Crystal; Space group; Functional; Result
LiCa7V8O16; C2/m; HSE06; conventional cell volume (Z = 2) 719.4 Å³
wurtzite AlSb; -; PBE; "conventional cell volume 121.0 Å³; number of atoms in the cell 4"
hexagonal ReB₂; -; BEEF-vdW; conventional cell volume (6 atoms) 55.02 Å³
HfTeSe2S2; P-1; r²SCAN+D3(BJ); conventional cell volume (12 atoms) 302.5 Å³
TaSe₂I₂; C2/m; r²SCAN+rVV10; "conventional cell volume (20 atoms) 601.8 Å³; volume per atom 30.09 Å³"
Mg₈InTe₆Se₃; P1; HSEsol; conventional cell volume (Z = 2) 1109 Å³
anti-CdI2-type W₂C; -; PBEsol; "conventional cell volume (3 atoms) 37.00 Å³; volume per atom 12.33 Å³"
Y₂MgAu₄Zn₃; P4̄m2; r²SCAN; "conventional cell volume 197.1 Å³; number of atoms in the cell 10"
CaLaGaSn; Amm2; PET-OMat-S (machine-learned potential); conventional cell volume (Z = 2) 238.0 Å³
Co₅O₈; F4̄3m; PBEsol; "conventional cell volume 499.0 Å³; number of atoms in the cell 52; volume per atom 9.597 Å³"
CuGa; P4/mmm; r²SCAN; "conventional cell volume 26.80 Å³; number of atoms in the cell 2; volume per atom 13.40 Å³"
Ti₁₀PbSi; C2/m; HISS; conventional cell volume (Z = 2) 408.9 Å³
La₂AuAg₃; Pmm2; vdW-DF-cx; "conventional cell volume 138.9 Å³; number of atoms in the cell 6; volume per atom 23.15 Å³"
Cs2PdBr4; Cmce; r²SCAN+rVV10; "conventional cell volume 1001 Å³; number of formula units Z 4"
BaCoS₂; P2₁/m; r²SCAN; conventional cell volume (Z = 2) 185.2 Å³
K₅V₃F₂₀; C2/m; r²SCAN+rVV10; "conventional cell volume (56 atoms) 825.4 Å³; volume per atom 14.74 Å³"
rhombohedral Po; -; PET-MAD-S 1.6 (machine-learned potential); conventional cell volume (hexagonal axes, 3 atoms) 110.3 Å³
Ti₂SiGe; P2/m; PBE; "conventional cell volume 61.69 Å³; number of formula units Z 1"
SrMg3La2; P4/mmm; PBEsol; conventional cell volume (Z = 1) 189.2 Å³
Zr₄Zn₂InGa; Cmmm; PBEsol; "conventional cell volume 300.4 Å³; number of formula units Z 2"
BaGa₂O₄; Pnma; r²SCAN; "conventional cell volume (28 atoms) 350.8 Å³; volume per atom 12.53 Å³"
Nb₂AsP₃; Cm; PBEsol; "conventional cell volume 194.0 Å³; number of formula units Z 2"
Pd; Cmcm; r²SCAN; "conventional cell volume 119.6 Å³; number of atoms in the cell 8"
HfTiCu₄In₂; P4/mmm; AM05; "conventional cell volume 121.5 Å³; number of atoms in the cell 8"
Bi₈Se₃P; P3m1; rVV10; conventional cell volume (Z = 1) 380.5 Å³
Zn₂NI; Pnma; HSE06; "conventional cell volume (Z = 4) 320.9 Å³; volume per atom 20.06 Å³"
BN; P6̄m2; rVV10; "conventional cell volume 36.35 Å³; number of formula units Z 2"
VCrB; Ima2; rMS-RPBEl; "conventional cell volume 118.6 Å³; number of atoms in the cell 12; volume per atom 9.885 Å³"
Zr6GaSb2; P-62m; PBEsol; conventional cell volume (9 atoms) 192.1 Å³
La₃YO₆; Cm; PET-OMat-S (machine-learned potential); "conventional cell volume 318.2 Å³; number of atoms in the cell 20; volume per atom 15.91 Å³"
Sr2Rh3Zn; R-3m; LDA; "conventional cell volume (hexagonal axes) 324.4 Å³; number of atoms in the cell 18"
CoMnF₆; R3̄; r²SCAN; conventional cell volume (hexagonal axes, Z = 3) 275.8 Å³